Nb2Pt9Cu [P4/mmm]
functional: r²SCAN
real dielectric function ε1(633 nm): 9.3
imaginary part of the dielectric function at 633 nm: 44

NbRh3 [P63/mmc]
functional: r²SCAN
real dielectric function ε1(633 nm): 23
imaginary part of the dielectric function at 633 nm: 33

CrFr2Br4 [I4/mmm, No. 139]
functional: r2SCAN+U+rVV10
real dielectric function ε1(633 nm): 2.7
imaginary part of the dielectric function at 633 nm: 0.05

WNb5Ta4 [P4/mmm, No. 123]
functional: r²SCAN
real dielectric function ε1(633 nm): -1.1
imaginary part of the dielectric function at 633 nm: 15

GaNiCoHf [F-43m, No. 216]
functional: r²SCAN
real dielectric function ε1(633 nm): 11
imaginary part of the dielectric function at 633 nm: 33

BaIrSb [P213]
functional: r2SCAN+rVV10
real dielectric function ε1(633 nm): 8.8
imaginary part of the dielectric function at 633 nm: 15

LaAgAl2 [Cmcm]
functional: r²SCAN
real dielectric function ε1(633 nm): -1.3
imaginary part of the dielectric function at 633 nm: 16

SnZn4Ag3Sr2 [P-4m2, No. 115]
functional: r²SCAN
real dielectric function ε1(633 nm): -13
imaginary part of the dielectric function at 633 nm: 20

ScZr2 [Cmcm]
functional: r²SCAN
real dielectric function ε1(633 nm): -0.41
imaginary part of the dielectric function at 633 nm: 27

Ga2Li3 [R-3m, No. 166]
functional: r²SCAN
real dielectric function ε1(633 nm): 12
imaginary part of the dielectric function at 633 nm: 16

Rh3Se2 [C2/c, No. 15]
functional: r²SCAN
real dielectric function ε1(633 nm): 2.3
imaginary part of the dielectric function at 633 nm: 26

CuRhCa3 [Pmmn, No. 59]
functional: r²SCAN
real dielectric function ε1(633 nm): -2.9
imaginary part of the dielectric function at 633 nm: 13

ThAc2LaP4 [P2/m, No. 10]
functional: r2SCAN+rVV10
real dielectric function ε1(633 nm): 9.5
imaginary part of the dielectric function at 633 nm: 6.3

YbAuAl [Pnma]
functional: r²SCAN
real dielectric function ε1(633 nm): -5.2
imaginary part of the dielectric function at 633 nm: 18

Zn6Cu5Rh [Cmmm, No. 65]
functional: r²SCAN
real dielectric function ε1(633 nm): -13
imaginary part of the dielectric function at 633 nm: 9.4

Ag6Mg2Ca3 [Im-3m, No. 229]
functional: r²SCAN
real dielectric function ε1(633 nm): -13
imaginary part of the dielectric function at 633 nm: 6.4

SnIn4Mg3 [C2/m, No. 12]
functional: r²SCAN
real dielectric function ε1(633 nm): -38
imaginary part of the dielectric function at 633 nm: 22

Pd12Mg3Y [P4/mmm, No. 123]
functional: r²SCAN
real dielectric function ε1(633 nm): -0.83
imaginary part of the dielectric function at 633 nm: 17

AuPdCa2 [P21/m, No. 11]
functional: r²SCAN
real dielectric function ε1(633 nm): -5.0
imaginary part of the dielectric function at 633 nm: 17

Al2Pt3Nb [P4/mmm, No. 123]
functional: r²SCAN
real dielectric function ε1(633 nm): -0.87
imaginary part of the dielectric function at 633 nm: 16

AlNi3La2Si4 [P-4m2, No. 115]
functional: r²SCAN
real dielectric function ε1(633 nm): 3.0
imaginary part of the dielectric function at 633 nm: 16

AlZnAg2Ba [Imm2, No. 44]
functional: r²SCAN
real dielectric function ε1(633 nm): -12
imaginary part of the dielectric function at 633 nm: 13

cubic Laves phase Os2Th
functional: r²SCAN
real dielectric function ε1(633 nm): -6.2
imaginary part of the dielectric function at 633 nm: 20

Sn3Pt4Sr2Sb [P-4m2, No. 115]
functional: r²SCAN
real dielectric function ε1(633 nm): -9.3
imaginary part of the dielectric function at 633 nm: 15